DFT results

At the r²SCAN level, IrPd5 (space group Cmmm) shows a magnon bandwidth of 358 meV.